Simulation summary

SnHPO₃ (Cc) | r²SCAN+rVV10 | phosphorus electric field gradient (Vzz) -2.02 ×10²¹ V/m² | asymmetry parameter of the electric field gradient at P 0.06